First-principles data

Task: estimate the GW (G0W0@r2SCAN) result for Sb2Se3 (No. 12).
Answer: calculated band gap 0.89 eV
Experiment gives Sb2Se3 (phase not stated) a band gap of 1.2 eV (direct, approximate value).

Task: estimate the r2SCAN result for AlMoSb (No. 107).
Answer: density of states at the Fermi level 0.094 per eV per atom

Q: What does PET-OMat-S (machine-learned potential) give for SnCs2BrI3 (No. 107) (remark: without LO-TO splitting)?
A: The highest Γ-point phonon frequency is 113 cm⁻¹.

Q: What does r2SCAN+U give for WLiP2O7 (No. 4)?
A: The W 5d orbital occupancy per atom is 3.9, the DOS-weighted average of E − E_VBM over occupied W 5d states is -2.64 eV, the P 3p orbital occupancy per atom is 1.0, the DOS-weighted average of E − E_VBM over occupied P 3p states is -7.26 eV, the O 2p orbital occupancy per atom is 4.9 and the DOS-weighted average of E − E_VBM over occupied O 2p states is -5.05 eV.